Calculated properties

With r²SCAN, we obtain for BaRhP2O8 (C2/m) a Rh local moment of 0.43 μ_B.
With HSEsol, we obtain for PdNi5 intermetallic (Cmmm) (remark: doubtful: the cell isn't fully relaxed) a calculated band gap of 0.00 eV.
With r2SCAN shifted to the HSE06 gap, we obtain for the aluminum tungsten oxide Al2WO6 (P-31m) a n_o(589 nm) of 2.24 and an index of refraction along c at a wavelength of 589 nm of 2.38.
Calculations on C14H12N4PbS2 (Pc) with r2SCAN+rVV10 yield an electron effective mass along c of 2.1 m0, an electron m* (∥ b) of 9.6 m0 and an electron effective mass perpendicular to the bc plane of 32 m0.
Calculations on C5H7CdCl2NO2 (P2_12_12_1) with r2SCAN+rVV10 yield a per-atom electron population of the occupied C(2p) states of 2.9, an occupied C 2p band centre relative to the VBM of -4.84 eV, a per-atom electron population of the occupied O(2p) states of 4.8, an occupied O 2p band centre relative to the VBM of -3.42 eV, a per-atom electron population of the occupied Cl(3p) states of 5.7 and an occupied Cl 3p band centre relative to the VBM of -1.18 eV.
Calculations on Ba2Ag4Ga3Al (P-4m2) with r²SCAN yield an unscreened free-carrier plasma energy ħω_p of 4.29 eV, a minimum unscreened plasma energy over polarizations of 2.79 eV, a lowest volume plasmon energy E_p of 9.76 eV, a plasmonic FOM (−Re ε/Im ε) at 633 nm of 0.86, a solar-weighted absorptance of an optically thick sample of 32 % and a light transmittance τ_v of a 10 nm layer of 34 %.
Calculations on Zr3S3SeTe2 (Cm) with PBEsol (remark: doubtful: it includes the strain energy of another functional's geometry) yield a formation enthalpy of -1.21 eV/atom.
With HSE06+D3, we obtain for ZrN2O5 (P-1) a calculated smallest direct gap of 4.51 eV and a calculated density of 2.75 g cm⁻³.
With r²SCAN, we obtain for PaHg intermetallic (P-6m2) an unscreened free-carrier plasma energy ħω_p of 5.67 eV, a minimum unscreened plasma energy over polarizations of 4.27 eV, a lowest volume plasmon energy E_p of 13.62 eV, a plasmonic FOM (−Re ε/Im ε) at 633 nm of 0.42, a solar-weighted absorptance of an optically thick sample of 31 % and a light transmittance τ_v of a 10 nm layer of 20 %.
Calculations on the point defect Vac_S in silver beryllium tin sulfide Ag2BeSnS4 (I-4) (in the growth limit that most favours this defect) with r2SCAN with HSE06 band edges yield a charge-state +2 formation energy (E_F at the VB maximum) of 0.60 eV, a charge-state +1 formation energy (E_F at the VB maximum) of 1.47 eV and a charge-state 0 formation energy (E_F at the VB maximum) of 1.36 eV.
With HSE06, we obtain for V2Mn intermetallic (I4/mmm) a lowest optical-branch frequency at the BZ center (negative for an imaginary mode) of 252.4 cm^-1.
Calculations on Na3AgO2 (Ibam) with r²SCAN yield a V_zz(Ag) of -22.3 ×10²¹ V/m², an asymmetry parameter η of the Ag EFG tensor of 0.57, a V_zz(O) of 7.39 ×10²¹ V/m², an asymmetry parameter η of the O EFG tensor of 0.07, an O quadrupolar coupling magnitude of 4.57 MHz and a highest zero-field quadrupole resonance frequency of the O nuclei of 1.37 MHz.
Calculations on CrFeRh4Ga2 intermetallic (P4/mmm) with r²SCAN yield an elastic constant C11 of 367 GPa, an elastic constant C12 of 111 GPa, an elastic constant C13 of 170 GPa, an elastic constant C33 of 306 GPa, an elastic constant C44 of 127 GPa and an elastic constant C66 of 68.3 GPa.
Calculations on Rb4Na2AsP (P-6m2) with HSE06 yield a calculated band gap of 0.71 eV.
With r2SCAN+U, we obtain for CaFe2Sb2P6O24 (R-3) a m_e* of 37.00 m0.
With r2SCAN+rVV10, we obtain for C10H10Cl2N2O2 (P2_1) a ⟨V_Bader⟩(C) of 9.4 Å^3, a ⟨V_Bader⟩(H) of 6.3 Å^3, a ⟨V_Bader⟩(O) of 15.0 Å^3, a ⟨V_Bader⟩(N) of 12.2 Å^3 and a ⟨V_Bader⟩(Cl) of 30.4 Å^3.
Calculations on the barium lead titanium oxide Ba2PbTiO6 (Fm-3m) (biaxial ε_∥ = +3%, (001) plane) with PET-OMAD-S (machine-learned potential) yield a volume per atom of 14.6 Å^3/atom.
With r2SCAN+rVV10, we obtain for C12H6N2O2S2 (P21/c) a per-atom electron population of the occupied C(2p) states of 2.5, an occupied C 2p band centre relative to the VBM of -5.65 eV, a per-atom electron population of the occupied H(1s) states of 0.6, an occupied H 1s band centre relative to the VBM of -7.54 eV, a per-atom electron population of the occupied O(2p) states of 4.6 and an occupied O 2p band centre relative to the VBM of -4.41 eV.
With r2SCAN+rVV10, we obtain for Ca2O2Br2 (C2/m) an energy above the convex hull of 33 meV per atom, a cohesive energy per atom of 4.42 eV/atom and a calculated density of 3.52 g cm⁻³.
With r2SCAN+rVV10, we obtain for the yttrium bismuth cobalt sulfide YBiCoS5 (P-1) a volume per atom of 20.1 Å^3/atom.
With HSE06, we obtain for the magnesium tin cadmium selenide Mg2SnCdSe4 (C2/m) (biaxial ε_∥ = +1.5%, (010) plane) a lattice parameter a of 13.59 Å, a b lattice parameter of 3.960 Å, a lattice parameter c of 7.011 Å, a calculated density of 5.322 g cm⁻³, an average distance from each atom to its closest neighbor of 2.796 Å and a min. Se–1NN distance of 2.741 Å.
With LAK, we obtain for the rubidium iron molybdenum oxide RbFeMo2O8 (P-3m1) a formation enthalpy of -2.21 eV/atom.
With HSE06, we obtain for KN2SO2F5 (P2_1/m) a calculated band gap of 5.49 eV.
With PBE, we obtain for CeS (Fm-3m) a magnetic moment per atom of 0.00 μB/atom.